DFT results

Compound & Symmetry & Method & Result \\
\hline
BaAgInP2 & C2/m & r²SCAN+rVV10 & field gradient Vzz (Ba) -10.9 ×10²¹ V/m²; field gradient's asymmetry (Ba) 0.03; quadrupole coupling size (Ba) 62.4 MHz; highest NQR line (Ba) 31.2 MHz; field gradient Vzz (Ag) 7.38 ×10²¹ V/m²; field gradient's asymmetry (Ag) 0.19 \\
BaAlOsO6 & P312 & r²SCAN & field gradient Vzz (Ba) -4.30 ×10²¹ V/m²; field gradient's asymmetry (Ba) 0.03; quadrupole coupling size (Ba) 24.6 MHz; highest NQR line (Ba) 12.3 MHz; field gradient Vzz (Al) -0.27 ×10²¹ V/m² \\
CaIrInSn & Cmc21 & r²SCAN & field gradient Vzz (Ca) -3.64 ×10²¹ V/m²; field gradient's asymmetry (Ca) 0.91; quadrupole coupling size (Ca) 3.60 MHz; highest NQR line (Ca) 0.702 MHz; field gradient Vzz (In) 11.1 ×10²¹ V/m²; field gradient's asymmetry (In) 0.01 \\
C4H4N6O2 & P21/c & r²SCAN+rVV10 & field gradient Vzz (O) -13.8 ×10²¹ V/m²; field gradient's asymmetry (O) 0.46; quadrupole coupling size (O) 8.53 MHz; highest NQR line (O) 2.46 MHz \\
molybdenyl nitrate (MoO2(NO3)2) & P21/c & r²SCAN+rVV10 & field gradient Vzz (Mo) 16.7 ×10²¹ V/m²; field gradient's asymmetry (Mo) 0.61; quadrupole coupling size (Mo) 8.86 MHz; highest NQR line (Mo) 2.50 MHz \\
Ca3AlTi2Si3O14F & P-1 & r²SCAN & field gradient Vzz (F) 8.96 ×10²¹ V/m²; field gradient's asymmetry (F) 0.58 \\
RaPbTeO6 & P312 & r²SCAN & field gradient Vzz (O) 10.4 ×10²¹ V/m²; field gradient's asymmetry (O) 0.84; quadrupole coupling size (O) 6.41 MHz; highest NQR line (O) 1.74 MHz \\
Sr3Ag2In9 & Immm & r²SCAN & field gradient Vzz (Ag) -1.07 ×10²¹ V/m²; field gradient's asymmetry (Ag) 0.42 \\
Sc4Mg3In & I4/mmm & r²SCAN & field gradient Vzz (Sc) 0.34 ×10²¹ V/m²; field gradient's asymmetry (Sc) 0.94; quadrupole coupling size (Sc) 1.83 MHz; highest NQR line (Sc) 0.356 MHz; field gradient Vzz (In) -1.46 ×10²¹ V/m²; field gradient's asymmetry (In) 0.00 \\
1T-lithium titanium disulfide & - & r²SCAN & field gradient Vzz (Li) -0.03 ×10²¹ V/m²; field gradient Vzz (Ti) -2.20 ×10²¹ V/m²; field gradient's asymmetry (Ti) 0.00; quadrupole coupling size (Ti) 13.1 MHz; highest NQR line (Ti) 2.81 MHz; field gradient Vzz (S) -0.34 ×10²¹ V/m² \\
K2Na2ZnAs2 & R-3m & r²SCAN+rVV10 & field gradient Vzz (As) 5.52 ×10²¹ V/m²; field gradient's asymmetry (As) 0.00; quadrupole coupling size (As) 41.5 MHz; highest NQR line (As) 20.7 MHz \\
CaHf(AsO4)2 & I-4m2 & r²SCAN & field gradient Vzz (Ca) 2.43 ×10²¹ V/m²; field gradient's asymmetry (Ca) 0.00; quadrupole coupling size (Ca) 2.40 MHz; highest NQR line (Ca) 0.513 MHz; field gradient Vzz (Hf) -9.57 ×10²¹ V/m²; field gradient's asymmetry (Hf) 0.00 \\
Rb2BeSe2 & Ibam & r²SCAN+rVV10 & field gradient Vzz (Rb) -3.09 ×10²¹ V/m²; field gradient's asymmetry (Rb) 0.43; quadrupole coupling size (Rb) 9.96 MHz; highest NQR line (Rb) 5.13 MHz; field gradient Vzz (Be) -0.057 ×10²¹ V/m²; field gradient's asymmetry (Be) 0.87 \\
Y2CoAl3 & R-3m & r²SCAN & field gradient Vzz (Y) 3.99 ×10²¹ V/m²; field gradient's asymmetry (Y) 0.06; field gradient Vzz (Co) 3.41 ×10²¹ V/m²; field gradient's asymmetry (Co) 0.47; quadrupole coupling size (Co) 34.6 MHz; highest NQR line (Co) 7.25 MHz \\
Y3ScIn2 & Cmmm & r²SCAN & field gradient Vzz (Sc) -1.64 ×10²¹ V/m²; field gradient's asymmetry (Sc) 0.97; quadrupole coupling size (Sc) 8.73 MHz; highest NQR line (Sc) 1.68 MHz; field gradient Vzz (In) 4.48 ×10²¹ V/m²; field gradient's asymmetry (In) 0.80 \\
Sc3MgFe8 & R3m & r²SCAN & field gradient Vzz (Mg) 0.05 ×10²¹ V/m²; field gradient's asymmetry (Mg) 0.00; quadrupole coupling size (Mg) 0.251 MHz; highest NQR line (Mg) 0.075 MHz \\